Calculated properties

| crystal | symmetry | case | method | remark | substitution energy E$_{sub}$ [eV] |
|---|---|---|---|---|---|
| CaGeO3 perovskite | Pnma | Pd substituting for Ca, 1 in 8 | DFT (PBEsol) | - | 8.07 |
| T′-CuLa$_2$O$_4$ | - | Mo-on-La substitution (Mo$_{La}$), substituted fraction x = 1/10 | DFT (r2SCAN) | - | 4.58 |
| rhombohedral InCaB$_2$O$_6$ | No. 148 | Ga-on-In substitution (Ga$_{In}$), substituted fraction x = 1/4 | MS0 | doubtful: it includes the strain energy of another functional's geometry | -0.12 |
| CsCl-type RuSi | Pm-3m | Sb substituting for Si, 1 in 16 | SOGGA | doubtful: it includes the strain energy of another functional's geometry | 2.83 |
| triclinic Zr$_4$N$_3$ | No. 2 | Ti-on-Zr substitution (Ti$_{Zr}$) (5-fold site), substituted fraction x = 1/16 | PET-OMAD-S (machine-learned potential) | - | 0.37 |
| NaBiHf2O6 | R3 | N substituting for O (2-fold site), 1 in 18 | DFT (r2SCAN) | - | 5.27 |
| Pt | Fm-3m | Fe substituting for Pt, 1 in 27 | vdW-DF2 | doubtful | -0.79 |
| cubic BiPtSe | No. 198 | W-on-Bi substitution (W$_{Bi}$), substituted fraction x = 1/8 | DFT (PBEsol) | - | 2.84 |
| tetragonal Zn$_6$ScY | No. 123 | Cu-on-Zn substitution (Cu$_{Zn}$) (next to 8 Zn), substituted fraction x = 1/24 | DFT (r2SCAN) | - | -0.04 |
| delafossite AlCuO$_2$ | No. 166 | Ag-on-Cu substitution (Ag$_{Cu}$), substituted fraction x = 1/16 | hybrid DFT (HSE06) | - | 0.86 |
| tetragonal Ir$_3$HfY$_2$ | No. 123 | Pt-on-Ir substitution (Pt$_{Ir}$) (12-fold site), substituted fraction x = 1/27 | r2SCAN+rVV10 | - | -0.68 |
| Hf2TaSSe5 | - | Bi substituting for Ta in a sheet, 1 in 5 | hybrid DFT (HSE06) | doubtful | 1.41 |
| C15 Co$_2$Nb | No. 227 | Mg-on-Nb substitution (Mg$_{Nb}$), substituted fraction x = 1/8 | PET-OMat-S (machine-learned potential) | - | 0.34 |
| tetragonal Nb$_5$Se$_4$ | No. 87 | Gd-on-Nb substitution (Gd$_{Nb}$) (12-fold site), substituted fraction x = 1/15 | hybrid DFT (HSE06) | - | 1.22 |
| orthorhombic Sc$_4$YO | No. 63 | In-on-Y substitution (In$_{Y}$), substituted fraction x = 1/4 | MACE-MPA-0 (machine-learned potential) | - | -1.41 |
| Sr2IrPt3Ga4 | C222 | Sn substituting for Ga (site 3 of 3), 1 in 12 | hybrid DFT (HSE06) | doubtful: it includes the strain energy of another functional's geometry | 0.52 |
| C15b Laves phase SnCu$_4$Mg | - | Pb-on-Sn substitution (Pb$_{Sn}$), substituted fraction x = 1/4 | r2SCAN+rVV10 | doubtful: it includes the strain energy of another functional's geometry | 0.64 |
| trigonal AlGa$_5$N$_3$As$_3$ | No. 156 | Si-on-Ga substitution (Si$_{Ga}$) (site 5 of 5), substituted fraction x = 1/15 | DFT (PBEsol) | - | -0.07 |
| Sc2Mn2CSi2 | I4/mmm | Ti substituting for Sc, 1 in 10 | DFT (PBEsol) | - | 0.30 |
| tetragonal Al$_3$FeRu$_4$ | No. 123 | Co-on-Fe substitution (Co$_{Fe}$), substituted fraction x = 1/4 | DFT (PBEsol) | - | 0.59 |
| monoclinic AgS$_2$ | No. 9 | Te-on-S substitution (Te$_{S}$) (site 4 of 4), substituted fraction x = 1/24 | SevenNet-l3i5 (machine-learned potential) | - | -0.06 |
| tetragonal Ga$_2$Se$_2$Te | No. 109 | Sn-on-Te substitution (Sn$_{Te}$), substituted fraction x = 1/8 | DFT (r2SCAN) | - | 1.84 |
| MgCdZn2Se4 | Cm | P substituting for Se (next to 1 Cd, 1 Mg and 2 Zn), 1 in 16 | DFT (PBEsol) | doubtful: it relaxed to a cell whose proportions differ from the given one's by over 8% | 2.20 |
| tetragonal CoSr$_2$O$_2$Br$_2$ | No. 139 | P-on-O substitution (P$_{O}$), substituted fraction x = 1/10 | r2SCAN+D3(BJ) | doubtful: two programs disagree under rVV10 | 5.07 |